Calculations on the Sn_Bi defect in BiInTeS2 in P2_1/m (at the defect's most favorable μ limit) with r2SCAN+rVV10 with HSE06 band edges (remark: further charges may be stable) yield a formation energy with Fermi level in mid gap of 0.36 eV.
Calculations on the Zr_La defect in La2CuGaSe5 in Cmc2_1 (Wyckoff position 4a at (0, 0.12, 0), chemical potentials most favourable to the defect) with r2SCAN+rVV10 with HSE06 band edges (remark: further charges may be stable) yield a formation energy with Fermi level in mid gap of 1.31 eV.
Calculations on Ni on Mg's site in BaMg3(CO3)4 in R32 (in the growth that favours it most) with r2SCAN with HSE06 band edges (remark: further charges may be stable) yield a formation energy with Fermi level in mid gap of 0.28 eV.
Calculations on the F_S defect in CuIn2PS2 in I-4m2 (at the defect's most favorable μ limit) with r2SCAN with HSE06 band edges (remark: further charges may be stable) yield a formation energy with Fermi level in mid gap of 0.82 eV.
With r2SCAN+rVV10 with HSE06 band edges, we obtain for the v_Mo defect in ordered W0.5Mo0.5S2 in Amm2 (at the defect's most favorable μ limit) (remark: further charges may be stable) a formation energy with Fermi level in mid gap of 3.81 eV.
With r2SCAN with HSE06 band edges, we obtain for the N_O defect in Ca2TiSnSi2O10 in P-1 (Wyckoff position 2i (0.1, 0.68, 0.87), at the chemical potential limit that most favours the defect) (remark: further charges may be stable) a formation energy with Fermi level in mid gap of 3.04 eV.
Calculations on the Ti_Ta defect in fergusonite HoTaO4 in C2/c (at the defect's most favorable μ limit) with r2SCAN with HSE06 band edges yield a formation energy with Fermi level in mid gap of -0.23 eV.
Calculations on Li on Sr's site in cubic SrTiO3 in Pm-3m (in the growth that favours it most) with r2SCAN with HSE06 band edges (remark: The perfect crystal gains by a distortion that a defect or a carrier set off in another calculation, so it is probably unstable at 0 K, and these numbers are for the undistorted form) yield a formation energy with Fermi level in mid gap of 1.03 eV.
Calculations on the Li_Mg defect in Mg8B5N10I in Imma (Wyckoff position 8i (0.2, 0.25, 0.03), at the chemical potential limit that most favours the defect) with r2SCAN with HSE06 band edges (remark: further charges may be stable) yield a formation energy with Fermi level in mid gap of 1.99 eV.
Calculations on interstitial S in Zn2TeS in Cm (in the growth that favours it most) with r2SCAN with HSE06 band edges (remark: further charges may be stable) yield a formation energy with Fermi level in mid gap of 2.48 eV.
With r2SCAN+rVV10 with HSE06 band edges, we obtain for interstitial H in LiNb6Cl19 in Pmma (in the growth that favours it most) a formation energy with Fermi level in mid gap of 1.39 eV.
With r2SCAN with HSE06 band edges, we obtain for the H_i defect in BaPt2S3 in P4_12_12 (at the defect's most favorable μ limit) a formation energy with Fermi level in mid gap of 1.58 eV.